DFT results

Na<sub>6</sub>CdGe<sub>2</sub> (space group No. 12), (010) slab, film thickness 10.4 Å | vdW-DF-cx (remark: doubtful: it includes the strain energy of another functional's geometry) | surface energy σ 0.5 J m⁻²
Pd<sub>3</sub>Ag<sub>4</sub> (space group No. 71), (010) slab, film thickness 7.9 Å | HSE06 (remark: doubtful: it includes the strain energy of another functional's geometry) | surface energy σ 1.1 J m⁻²
Ca2LuNbO6 (space group P21/c), (11-3) surface | r²SCAN | surface energy σ 1.3 J m⁻²
RbP<sub>3</sub>O<sub>8</sub> (space group No. 147), (0001) slab | r²SCAN (remark: may be polar) | surface energy σ 1.6 J m⁻²
(NO)(B2F7) (space group P1), (10-1) surface | r2SCAN+rVV10 (remark: perhaps lowered by a distortion) | surface energy σ 0.2 J m⁻²
MgGa2SnN4 (space group I-42m), (102) surface | r²SCAN | surface energy σ 1.9 J m⁻²
SrOs<sub>3</sub>PtSb<sub>12</sub> (space group No. 148), (13-41) slab | r²SCAN (remark: may be polar) | surface energy σ 1.1 J m⁻²
NiPtCuIn (space group No. 47), (110) slab, treated as non-magnetic | r²SCAN | surface energy σ 1.6 J m⁻²
MoGe<sub>2</sub> (molybdenum digermanide) (space group No. 180), (11-20) slab, film thickness 8.8 Å | TPSS (remark: doubtful: it includes the strain energy of another functional's geometry) | surface energy σ 1.5 J m⁻²
SrPtAl<sub>4</sub>Si<sub>2</sub> (space group No. 123), (001) slab | r²SCAN | surface energy σ 0.8 J m⁻²
Sc<sub>7</sub>Co<sub>2</sub>S<sub>2</sub> (space group No. 44), (010) slab, film thickness 20.3 Å | HSE06 (remark: doubtful: it includes the strain energy of another functional's geometry) | surface energy σ 1.9 J m⁻²
KLa<sub>3</sub>In<sub>2</sub>Te<sub>3</sub> (space group No. 156), (10-13) slab | r2SCAN+rVV10 | surface energy σ 0.6 J m⁻²
SnO (tin monoxide) (space group No. 31), (120) slab, outermost layer O, subsurface Sn | r2SCAN+rVV10 | surface energy σ 0.5 J m⁻²
CsI7 (space group Cmcm), (021) surface | r2SCAN+rVV10 | surface energy σ 0.1 J m⁻²
Au2AgIn (space group I-4m2), (100) surface, 6.1 Å film | r²SCAN | surface energy σ 0.9 J m⁻²
Cs<sub>2</sub>Ge<sub>2</sub>Se<sub>5</sub> (space group No. 15), (100) slab, outermost layer Se, subsurface Se and Cs | r2SCAN+rVV10 | surface energy σ 0.2 J m⁻²
Ti3NbAl2 (space group P-3m1), (10-11) surface | r²SCAN | surface energy σ 2.3 J m⁻²
Pd<sub>2</sub>In (space group No. 62), (100) slab, outermost layer Pd, subsurface Pd and In | r²SCAN | surface energy σ 1.3 J m⁻²
Y6Rh5Pd (space group Cmmm), (010) surface, 7.2 Å film | HSE06 (remark: doubtful: it includes the strain energy of another functional's geometry) | surface energy σ 1.4 J m⁻²
spinel LiNi<sub>2</sub>O<sub>4</sub>, (100) slab | r²SCAN (remark: perhaps lowered by a distortion) | surface energy σ 0.9 J m⁻²
Rb<sub>3</sub>AuSn<sub>4</sub> (space group No. 59), (110) slab | r²SCAN (remark: may be polar) | surface energy σ 0.2 J m⁻²
Fr<sub>5</sub>HF<sub>4</sub> (space group No. 87), (001) slab, film thickness 9.2 Å | HSE06 | surface energy σ 0.1 J m⁻²
Hf<sub>3</sub>Mo<sub>2</sub>Pd (space group No. 65), (010) slab, film thickness 13.7 Å | LDA (remark: doubtful: it includes the strain energy of another functional's geometry) | surface energy σ 2.9 J m⁻²
NbV<sub>2</sub> (space group No. 227), (100) slab | r2SCAN+rVV10 | surface energy σ 3.1 J m⁻²
Zn<sub>3</sub>BeTe<sub>4</sub> (space group No. 215), (310) slab | r²SCAN (remark: perhaps lowered by a distortion) | surface energy σ 0.5 J m⁻²
orthorhombic LuGaO<sub>3</sub>, (100) slab, film thickness 8.3 Å | MACE-MPA-0 (machine-learned potential) | surface energy σ 1.3 J m⁻²
TiMnRuAl (space group No. 216), (111) slab | r2SCAN+rVV10 | surface energy σ 2.3 J m⁻²
PtAu<sub>2</sub>Sn<sub>4</sub> (space group No. 12), (40-1) slab | RPBE | surface energy σ 0.5 J m⁻²
Co<sub>4</sub>ZnGa<sub>3</sub> (space group No. 123), (110) slab, film thickness 10.0 Å | LDA (remark: doubtful: it includes the strain energy of another functional's geometry) | surface energy σ 2.1 J m⁻²
Cu<sub>2</sub>CdSiS<sub>4</sub> (space group No. 121), (001) slab | r²SCAN (remark: may be polar) | surface energy σ 1.3 J m⁻²
Hf4InGaC2 (space group P-6m2), (0001) surface | GGA-PBEsol | surface energy σ 1.8 J m⁻²
KSbSe<sub>2</sub> (space group No. 9), (100) slab | r2SCAN+rVV10 (remark: may be polar) | surface energy σ 0.2 J m⁻²